Calculated properties

When CsRuIrSi2 in I-4m2 is calculated with r2SCAN, the volume of the conventional unit cell is 246.3 Å³ and the number of atoms in the cell is 10.
We ran PBE on orthorhombic AlCs2NaSb2 in Ibam, No. 72 and found that its unit-cell volume (24 atoms) is 922.3 Å³.
We ran WC on trigonal Ge3O8Ti in P3m1, No. 156 and found that its unit-cell volume is 267.1 Å³ and its number of atoms in the cell is 12.
We ran LDA on 8H-silicon carbide and found that its volume of the unit cell (Z = 8) is 163.9 Å³.
When rhombohedral C4NZr8 in R-3m, No. 166 is calculated with PET-MAD-S 1.6 (machine-learned potential), the unit cell volume (hexagonal axes, 39 atoms) is 625.7 Å³.
When MnRh4CuGa2 in P4/mmm is calculated with LDA, the unit cell volume (Z = 1) is 102.5 Å³.
When tetragonal Cu2Rb2Te4Ti in P42/mcm, No. 132 is calculated with r2SCAN+rVV10, the conventional cell volume is 542.3 Å³ and the number of formula units Z is 2.
When cubic MoNbTi2 in Fm-3m, No. 225 is calculated with r2SCAN, the unit-cell volume (16 atoms) is 263.2 Å³.
When rhombohedral B2Ga3NSb4 in R3m, No. 160 is calculated with PBEsol, the unit cell volume (hexagonal axes) is 613.0 Å³ and the number of atoms in the cell is 30.
When trigonal Cd2SSe in P3m1, No. 156 is calculated with Stillinger-Weber (force field), the conventional cell volume is 209.8 Å³, the number of formula units Z is 2 and the volume per atom is 26.23 Å³.
We ran r2SCAN+rVV10 on PuAsTe in P4/nmm and found that its volume of the conventional unit cell is 153.5 Å³ and its number of formula units Z is 2.
When tetragonal GeHf2O8Si in I-4, No. 82 is calculated with LDA, the unit cell volume is 232.7 Å³, the number of atoms in the cell is 24 and the volume per atom is 9.695 Å³.
When tetragonal AgAlPtRu2 in I4mm, No. 107 is calculated with PBE, the conventional cell volume (Z = 2) is 149.0 Å³.
We ran MACE-MPA-0+D3(BJ) (machine-learned potential) on orthorhombic As2K2Si in Ibam, No. 72 and found that its cell volume V (20 atoms) is 571.0 Å³.
When tetragonal Cu2Ni5W in I4/mmm, No. 139 is calculated with r2SCAN, the cell volume V is 180.5 Å³ and the number of atoms in the cell is 16.
When tetragonal AlBi2O6Sc in P4/mmm, No. 123 is calculated with MACE-MPA-0 (machine-learned potential), the volume of the unit cell (Z = 1) is 123.6 Å³.
We ran PBE on tetragonal As2LuNi4 in P42/mnm, No. 136 and found that its cell volume is 193.6 Å³, its number of formula units Z is 2 and its volume per atom is 13.83 Å³.
We ran r2SCAN+U on monoclinic BeF5Mo in C2/c, No. 15 and found that its cell volume V is 370.7 Å³ and its number of formula units Z is 4.
When NaTaN2 in R-3m is calculated with r2SCAN, the cell volume (hexagonal axes) is 142.7 Å³ and the number of atoms in the cell is 12.
We ran PBE on Ba3SrMn4O12 in P-3m1 (remark: not the ground state) and found that its volume of the unit cell is 258.6 Å³ and its number of formula units Z is 1.
We ran r2SCAN on orthorhombic Ba2Ge2O9Te in I222, No. 23 and found that its cell volume (56 atoms) is 799.1 Å³ and its volume per atom is 14.27 Å³.
We ran Stillinger-Weber (force field) on monoclinic CdHg2S3 in Cc, No. 9 and found that its unit-cell volume is 600.7 Å³, its number of formula units Z is 4 and its volume per atom is 25.03 Å³.
When V4Ni in C2/m is calculated with MEAM (force field), the volume of the conventional unit cell is 129.8 Å³ and the number of atoms in the cell is 10.
We ran r2SCAN on rhombohedral AgMg3Pd4 in R-3m, No. 166 and found that its cell volume (hexagonal axes, 24 atoms) is 377.3 Å³.
We ran MACE-MPA-0 (machine-learned potential) on orthorhombic AsBiIn3P in Imm2, No. 44 and found that its unit cell volume (Z = 2) is 380.2 Å³.
We ran r2SCAN on orthorhombic Al3GaSb4 in Amm2, No. 38 and found that its volume of the unit cell is 469.1 Å³ and its number of atoms in the cell is 16.
When tetragonal Hf2Pd in I4/mmm, No. 139 is calculated with r2SCAN, the cell volume is 115.6 Å³, the number of atoms in the cell is 6 and the volume per atom is 19.26 Å³.
We ran r2SCAN on tetragonal MnNiPt6 in P4/mmm, No. 123 (remark: doubtful) and found that its unit cell volume (8 atoms) is 117.3 Å³.
We ran r2SCAN on trigonal FeHfMnN3 in P3m1, No. 156 and found that its volume of the unit cell (Z = 1) is 72.06 Å³ and its volume per atom is 12.01 Å³.
We ran r2SCAN on cubic BeCu2 in Fd-3m, No. 227 and found that its volume of the unit cell is 283.6 Å³ and its number of atoms in the cell is 24.
When cubic Se8TiZr3 in P-43m, No. 215 is calculated with PBEsol, the volume of the conventional unit cell is 272.7 Å³ and the number of formula units Z is 1.
We ran HSE06 on tetragonal PdZr in P4/nmm, No. 129 and found that its cell volume V is 74.69 Å³ and its number of atoms in the cell is 4.